The 121Sb Mössbauer spectrum of C9H11BBrF4FeO2Sb in P-1 was studied in r2SCAN+rVV10, where its Sb IS vs. InSb equals 1.02 mm/s, its quadrupole coupling eQV_zz at the Sb site equals -22.42 mm/s, its Vzz(Sb) equals 51.1 ×10²¹ V/m² and its quadrupole asymmetry parameter for antimony equals 0.32. Recoil-free γ-ray resonance absorption by antimony-121 in CoSbS₂ in R3̄m, rhombohedral was studied in DFT (r2SCAN), where its Sb IS vs. InSb equals -5.13 mm/s, its quadrupole coupling eQV_zz at the Sb site equals -10.13 mm/s, its Vzz(Sb) equals 23.1 ×10²¹ V/m² and its quadrupole asymmetry parameter for antimony equals 0.00. The 121Sb Mössbauer spectrum of RbSbB2O6 in Pmn21 was studied in DFT (r2SCAN), where its Sb IS vs. InSb equals 9.96 mm/s, its quadrupole coupling eQV_zz at the Sb site equals 2.71 mm/s, its Vzz(Sb) equals -6.17 ×10²¹ V/m² and its quadrupole asymmetry parameter for antimony equals 0.45. Within r2SCAN+rVV10, the 121Sb Mössbauer spectrum of Tl3CrSb2Se6 in C2/m is found to have a Sb IS vs. InSb of -7.72 mm/s, a quadrupole coupling eQV_zz at the Sb site of -0.58 mm/s, a Vzz(Sb) of 1.33 ×10²¹ V/m² and a quadrupole asymmetry parameter for antimony of 0.23. Within DFT (r2SCAN), recoil-free γ-ray resonance absorption by antimony-121 in Pd₄Sb in P1̄, triclinic is found to have a Sb IS vs. InSb of 1.86 mm/s, a quadrupole coupling eQV_zz at the Sb site of -2.37 mm/s, a Vzz(Sb) of 5.40 ×10²¹ V/m² and a quadrupole asymmetry parameter for antimony of 0.63. Within r2SCAN+rVV10, recoil-free γ-ray resonance absorption by antimony-121 in Ba₂BeSb₂ in Ibam, orthorhombic is found to have a Sb IS vs. InSb of 1.26 mm/s, a quadrupole coupling eQV_zz at the Sb site of 4.82 mm/s, a Vzz(Sb) of -11.0 ×10²¹ V/m² and a quadrupole asymmetry parameter for antimony of 0.18. Within DFT (r2SCAN), recoil-free γ-ray resonance absorption by antimony-121 in PdIrSbO₆ in P3̄1c, trigonal is found to have a Sb IS vs. InSb of 5.71 mm/s, a quadrupole coupling eQV_zz at the Sb site of -2.61 mm/s, a Vzz(Sb) of 5.95 ×10²¹ V/m² and a quadrupole asymmetry parameter for antimony of 0.00. Recoil-free γ-ray resonance absorption by antimony-121 in La₆PdSb₂ in P6̄2m, hexagonal was studied in r2SCAN+rVV10, where its Sb IS vs. InSb equals 1.27 mm/s. Recoil-free γ-ray resonance absorption by antimony-121 in SrPd₂GeSb in P4/nmm, tetragonal was studied in DFT (r2SCAN), where its Sb IS vs. InSb equals 1.23 mm/s, its quadrupole coupling eQV_zz at the Sb site equals -2.93 mm/s, its Vzz(Sb) equals 6.68 ×10²¹ V/m² and its quadrupole asymmetry parameter for antimony equals 0.00. Within DFT (r2SCAN), recoil-free γ-ray resonance absorption by antimony-121 in Hf₂ZrNi₄Bi₂Sb₂ in I4̄2m, tetragonal is found to have a Sb IS vs. InSb of 2.17 mm/s, a quadrupole coupling eQV_zz at the Sb site of -2.50 mm/s, a Vzz(Sb) of 5.71 ×10²¹ V/m² and a quadrupole asymmetry parameter for antimony of 0.01. Recoil-free γ-ray resonance absorption by antimony-121 in ordered LaSb₀.₅P₀.₅ in P4/mmm, tetragonal was studied in r2SCAN+rVV10, where its Sb IS vs. InSb equals 0.95 mm/s, its quadrupole coupling eQV_zz at the Sb site equals 0.46 mm/s, its Vzz(Sb) equals -1.04 ×10²¹ V/m² and its quadrupole asymmetry parameter for antimony equals 0.00. Within DFT (r2SCAN), the 121Sb Mössbauer spectrum of Li4MnSbO6 in C2 is found to have a Sb IS vs. InSb of 7.76 mm/s, a quadrupole coupling eQV_zz at the Sb site of 2.58 mm/s, a Vzz(Sb) of -5.89 ×10²¹ V/m² and a quadrupole asymmetry parameter for antimony of 0.10.